We ran r2SCAN meta-GGA on Ba2Ca(BO3)2 (No. 166) and found that its E above hull is 5 meV per atom, its atomisation energy per atom is 6.33 eV per atom and its theoretical density is 4.72 g/cc.
When Cd2AsBr (No. 122) is calculated with r2SCAN+rVV10, the E above hull is 48 meV per atom, the atomisation energy per atom is 2.24 eV per atom and the theoretical density is 5.15 g/cc.
We ran r2SCAN+rVV10 on RaAg6Cl8 (No. 148) and found that its E above hull is 42 meV per atom, its atomisation energy per atom is 3.17 eV per atom, its theoretical density is 5.15 g/cc and its SOC-corrected formation energy is -1.087 eV per atom.
When HgZnSe2 (No. 122) is calculated with r2SCAN+rVV10, the E above hull is 17 meV per atom, the atomisation energy per atom is 2.48 eV per atom, the theoretical density is 6.92 g/cc and the SOC-corrected formation energy is -0.530 eV per atom.
When As2SeS2 (No. 14) is calculated with r2SCAN+rVV10, the E above hull is 20 meV per atom, the atomisation energy per atom is 3.15 eV per atom and the theoretical density is 4.04 g/cc.
When Sr2NiUO6 (P21/c) is calculated with r2SCAN+U, the E above hull is 23 meV per atom and the theoretical density is 6.92 g/cc.
When CsNa2Bi (No. 164) is calculated with r2SCAN+rVV10, the E above hull is 5 meV per atom, the atomisation energy per atom is 1.91 eV per atom, the theoretical density is 4.22 g/cc and the SOC-corrected formation energy is -0.500 eV per atom.
When Cs2LiScI6 (No. 164) is calculated with r2SCAN+rVV10, the E above hull is 0.0 meV per atom, the atomisation energy per atom is 3.22 eV per atom, the theoretical density is 4.52 g/cc and the SOC-corrected formation energy is -1.597 eV per atom.